Sr4CaAl9 [R-3m, rhombohedral]; DFT (r2SCAN); reflectivity at 450 nm: 59 %; reflectivity at 550 nm: 57 %; reflectivity at 633 nm: 54 %; reflectivity at 650 nm: 54 %
Ba3YTe4 [Cmmm, orthorhombic]; r2SCAN+rVV10; reflectivity at 450 nm: 25 %; reflectivity at 550 nm: 17 %; reflectivity at 633 nm: 14 %; reflectivity at 650 nm: 13 %
Sr2Rh5Ge4 [Fmmm, orthorhombic]; DFT (r2SCAN); reflectivity at 450 nm: 41 %; reflectivity at 550 nm: 50 %; reflectivity at 633 nm: 53 %; reflectivity at 650 nm: 54 %
LaPdPtGa [P-6m2]; DFT (r2SCAN); reflectivity at 450 nm: 41 %; reflectivity at 550 nm: 40 %; reflectivity at 633 nm: 50 %; reflectivity at 650 nm: 54 %
chromium monophosphide (CrP) [P-6m2, hexagonal]; DFT (r2SCAN); reflectivity at 450 nm: 48 %; reflectivity at 550 nm: 52 %; reflectivity at 633 nm: 48 %; reflectivity at 650 nm: 49 %
Ta2TeSe2 [C2/m, monoclinic]; r2SCAN+rVV10; reflectivity at 450 nm: 33 %; reflectivity at 550 nm: 36 %; reflectivity at 633 nm: 37 %; reflectivity at 650 nm: 38 %
Zr2IrSi [P21/m]; DFT (r2SCAN); reflectivity at 450 nm: 43 %; reflectivity at 550 nm: 51 %; reflectivity at 633 nm: 54 %; reflectivity at 650 nm: 55 %
Mg4Rh5In [P4/mmm]; DFT (r2SCAN); reflectivity at 450 nm: 51 %; reflectivity at 550 nm: 54 %; reflectivity at 633 nm: 57 %; reflectivity at 650 nm: 57 %
CrFeRh4Ga2 [P4/mmm, tetragonal]; DFT (r2SCAN); reflectivity at 450 nm: 54 %; reflectivity at 550 nm: 54 %; reflectivity at 633 nm: 54 %; reflectivity at 650 nm: 54 %
NbFeIrAl [F-43m, cubic]; DFT (r2SCAN); reflectivity at 450 nm: 50 %; reflectivity at 550 nm: 50 %; reflectivity at 633 nm: 51 %; reflectivity at 650 nm: 50 %
MgPdCuZn [F-43m, cubic]; DFT (r2SCAN); reflectivity at 450 nm: 36 %; reflectivity at 550 nm: 80 %; reflectivity at 633 nm: 94 %; reflectivity at 650 nm: 94 %
Mg2PtCu [P4/mmm, tetragonal]; DFT (r2SCAN); reflectivity at 450 nm: 69 %; reflectivity at 550 nm: 71 %; reflectivity at 633 nm: 72 %; reflectivity at 650 nm: 72 %
Zr2ZnAl [P4/mmm, tetragonal]; DFT (r2SCAN); reflectivity at 450 nm: 48 %; reflectivity at 550 nm: 48 %; reflectivity at 633 nm: 51 %; reflectivity at 650 nm: 52 %
Ba2Pt2Al [C2/c]; DFT (r2SCAN); reflectivity at 450 nm: 43 %; reflectivity at 550 nm: 53 %; reflectivity at 633 nm: 58 %; reflectivity at 650 nm: 58 %
Au4InGeSb2 [Fmmm, orthorhombic]; DFT (r2SCAN); reflectivity at 450 nm: 83 %; reflectivity at 550 nm: 83 %; reflectivity at 633 nm: 77 %; reflectivity at 650 nm: 76 %
HfZnAl [P-6m2]; DFT (r2SCAN); reflectivity at 450 nm: 45 %; reflectivity at 550 nm: 47 %; reflectivity at 633 nm: 49 %; reflectivity at 650 nm: 50 %